DFT results

PdAsS in No. 198 / r²SCAN / line resistivity at 8 nm linewidth and 300 K (square cross-section, r2SCAN with any spin-orbit coupling correction) 81.5 micro-ohm cm / electron Drude lifetime τD at T = 300 K from r2SCAN, with spin–orbit correction if any 10.8 fs / phonon contribution to the resistivity at 77 K from Ziman's formula with the r2SCAN functional and any spin-orbit coupling (SOC) correction 6.41 micro-ohm cm / plasma energy ħω_p (r2SCAN) 2.96 eV / d ln ρe-ph/dT at T = 300 K (r2SCAN, SOC-corrected where applicable) 0.384 % per K / resistivity anisotropy ρ_max/ρ_min (r2SCAN, with any spin-orbit correction) 1.00